First-principles data

Calculations on tetragonal W₂NbRu₂Cu intermetallic (#99) with HSE06 yield an energy of formation of 0.14 eV per atom.

Calculations on hexagonal RbScO₂ (rubidium scandium oxide) (#194) with r2SCAN+rVV10 yield an energy of formation of -3.01 eV per atom.

With PBE, we obtain for monoclinic RbPb₂Cl₅ (rubidium lead chloride) (#14) an energy of formation of -1.41 eV per atom.

With r2SCAN+U, we obtain for MgMnO3 (Pnma) an energy of formation of -2.32 eV per atom.

Calculations on chalcopyrite GaAgTe₂ with LDA yield an energy of formation of -0.21 eV per atom. Experiment gives it a formation enthalpy of -140.2 kJ/mol.

Calculations on MgTi3N (Pm-3m) with PBEsol yield an energy of formation of -0.79 eV per atom.

Calculations on rhombohedral Ca₂Sr₂Li₂Ge₂Te₄Se₃ (#166) with r2SCAN+rVV10 yield an energy of formation of -1.39 eV per atom.

Calculations on orthorhombic Al₅P₂As₂Sb (#44) with AM05 (remark: doubtful: it includes the strain energy of another functional's geometry) yield an energy of formation of -0.37 eV per atom.

Calculations on hexagonal V₂CN (#194) with r2SCAN yield an energy of formation of -0.91 eV per atom.

With r2SCAN, we obtain for orthorhombic Ti₅Rh₆Al intermetallic (#71) an energy of formation of -0.89 eV per atom.

Calculations on Ga12PoS11 (P1) with HSE06+D3 yield an energy of formation of -0.70 eV per atom.

With r2SCAN, we obtain for orthorhombic MgNiGa₂ intermetallic (#63) an energy of formation of -0.34 eV per atom.

Calculations on CaRuO4 (I41/amd) with HSE06 yield an energy of formation of -1.61 eV per atom.

Calculations on monoclinic Cs₂PbZn₂S₄ (cesium lead zinc sulfide) (#12) with SevenNet-l3i5 (machine-learned potential) yield an energy of formation of -0.91 eV per atom.

Calculations on rutile (TiO₂) with r2SCAN+rVV10 yield an energy of formation of -3.37 eV per atom. When it is measured, the formation enthalpy is -3.15 eV/atom (rutile, 298 K).

With r2SCAN, we obtain for rhombohedral Sn₅Si (tin silicide) (#166) an energy of formation of 0.28 eV per atom.